[r2SCAN+rVV10] monoclinic Sc3CNF2 [P2_1/m]: total spin moment = 0.00 μB per formula unit
[r2SCAN+U] K22CaCu8O16 [C2]: magnetic moment per formula unit = 0.00 μB
[r2SCAN meta-GGA] tetragonal MnPd4 [I4/m]: magnetic moment = 0.00 μB per formula unit
[r2SCAN+U] triclinic FeThF6 [P-1] (remark: the magnetic order is undecided): net magnetic moment = 4.0 μB per formula unit